Calculated properties

Q: What does r2SCAN, static, by perturbation theory give for RbWPN4 (space group P63)?
A: The zero-frequency second-order non-linear optical coefficient d of the powder is 7.69 pm/V and the static second-harmonic d coefficient for like polarizations in the most favorable direction is 12.06 pm/V.

Q: What does r2SCAN, static, by perturbation theory give for CsAu(IO3)4 (space group P1, No. 1)?
A: The zero-frequency second-order non-linear optical coefficient d of the powder is 11.14 pm/V and the static second-harmonic d coefficient for like polarizations in the most favorable direction is 19.89 pm/V.